DFT results

According to GGA-PBE, ordered Sn0.25Ge0.25Si0.5O2 (P1) has a volume of the unit cell of 220.4 Å³ and a number of atoms in the cell of 12.
At the r²SCAN level, BaSrAgAu (Amm2) shows a unit cell volume (8 atoms) of 261.7 Å³.
According to r²SCAN, Ru2V2CN3 (Cmmm) has a cell volume (Z = 2) of 149.9 Å³.
According to MS0, Y2Ag2S2TeSe (P1) has a conventional cell volume of 195.9 Å³, a number of formula units Z of 1 and a volume per atom of 24.49 Å³.
According to r2SCAN+rVV10, Sn4ZnCo2 (R-3m) has a unit cell volume (hexagonal axes, 21 atoms) of 394.7 Å³ and a volume per atom of 18.80 Å³.
According to PET-OMat-S (machine-learned potential), VTiNb2O8 (Pmmm) has a volume of the unit cell of 138.7 Å³ and a number of atoms in the cell of 12.
At the r2SCAN+rVV10 level, defect chalcopyrite HgGa2Se4 (I-4) shows a unit cell volume (14 atoms) of 358.4 Å³ and a volume per atom of 25.60 Å³.
At the Stillinger-Weber (force field) level, ordered HgS0.25Se0.5Te0.25 (R3m) shows a conventional cell volume (hexagonal axes) of 685.8 Å³ and a number of atoms in the cell of 24.
At the r²SCAN level, BiCu2LaO2Te2 (Cm) shows a conventional cell volume (Z = 6) of 962.1 Å³.
At the GGA-PBE level, CrMg2O4 (Fd-3m) shows a volume of the conventional unit cell of 586.9 Å³, a number of atoms in the cell of 56 and a volume per atom of 10.48 Å³.
According to r²SCAN, GaV3C2 (P6_3/mmc) has a unit cell volume of 129.8 Å³ and a number of atoms in the cell of 12.
At the r2SCAN+rVV10 level, KGeBrF2 (P2_1/m) shows a unit cell volume of 232.5 Å³ and a number of formula units Z of 2.
According to r²SCAN, Ta3TiSr4O12 (P4/mmm) has a cell volume of 257.8 Å³ and a number of atoms in the cell of 20.
According to r2SCAN+rVV10, BiPtCa (F-43m) has a unit cell volume (Z = 4) of 303.4 Å³.
At the HSE06+D3(BJ) level, Zr3S2Se4 (P-3m1) shows a unit cell volume of 206.6 Å³ and a number of formula units Z of 1.
At the MACE-MPA-0 (machine-learned potential) level, LuY3O6 (R3) shows a unit cell volume (hexagonal axes, 30 atoms) of 437.6 Å³.
At the r2SCAN+U level, LaCo2AlO5 (P1) shows a volume of the conventional unit cell of 802.8 Å³ and a number of atoms in the cell of 72.
According to r²SCAN, RuSbP (Pmn21) has a volume of the unit cell (Z = 2) of 107.5 Å³.
At the GGA-PBEsol level, AlW (Cmmm) shows a volume of the unit cell of 60.35 Å³, a number of atoms in the cell of 4 and a volume per atom of 15.09 Å³.
According to r²SCAN, ordered Sn0.5Si0.5O2 (Pmmm) has a cell volume of 121.0 Å³ and a number of atoms in the cell of 12.
At the MACE-MPA-0 (machine-learned potential) level, Fe (I4/mmm) (remark: doubtful) shows a volume of the unit cell (2 atoms) of 20.59 Å³.
According to mBEEF, IrLaAsO (P4/nmm) has a unit cell volume of 143.4 Å³, a number of atoms in the cell of 8 and a volume per atom of 17.93 Å³.
At the PET-OMAD-S (machine-learned potential) level, Y10PN (P2/m) shows a volume of the conventional unit cell of 331.4 Å³ and a number of formula units Z of 1.
At the r²SCAN level, TlRbS (P6_3/mmc) shows a unit cell volume (Z = 2) of 182.6 Å³ and a volume per atom of 30.44 Å³.